Task: estimate the r²SCAN+rVV10 result for Ca3MgTe4 in P4/mmm.
Answer: calculated dE_g^dir/d ln V 2.90 eV and modulus of hydrostatic compression 43.3 GPa